Within vdW-DF2, AlNaSiO4 (space group I-4, tetragonal) is found to have a unit cell volume of 194.0 Å³ and a number of atoms in the cell of 14.
Within revPBE, Fe2P-type Ni2P is found to have a unit cell volume of 102.5 Å³ and a number of formula units Z of 3.
CsSiTe3 (space group P-1) was studied in PBEsol, where its volume of the unit cell (10 atoms) equals 379.2 Å³ and its volume per atom equals 37.92 Å³.
WNiO4 (space group C2/m, monoclinic) was studied in r2SCAN+U, where its unit cell volume equals 594.7 Å³ and its number of formula units Z equals 8.